First-principles data

Calculations on TiPtAuCu in I-4m2, tetragonal with EAM (force field) yield a bulk modulus of 170 GPa.